First-principles data

r2SCAN gives RbCuCdS$_2$ (No. 119) a volume of the conventional unit cell (Z = 2) of 233.7 Å³.
PBE+U predicts that Bi$_2$Mn$_4$O$_{11}$ (No. 12) has a volume of the conventional unit cell of 391.0 Å³, a number of atoms in the cell of 34 and a volume per atom of 11.50 Å³.
PBE gives HfNiSi (Pnma) a volume of the conventional unit cell (12 atoms) of 175.7 Å³.
MACE-MPA-0 (machine-learned potential) gives In$_2$Ga$_3$P$_3$S$_3$ (No. 25) a volume of the conventional unit cell of 262.5 Å³, a number of atoms in the cell of 11 and a volume per atom of 23.86 Å³.